DFT results

Formula & Space group & Theory & Cell volume [Å³] & Number of atoms in the cell & Volume per atom [Å³] \\
\hline
PdCu₄Sb & F4̄3m, No. 216 & OFR2 & 326.7 & 24 & 13.61 \\